Calculated properties

| Crystal | Space group | Method | Volume of the conventional unit cell (16 atoms) [Å³] | Volume per atom [Å³] |
|---|---|---|---|---|
| CaTi6C3O6 | P-31m | DFT-r2SCAN | 187.4 | 11.71 |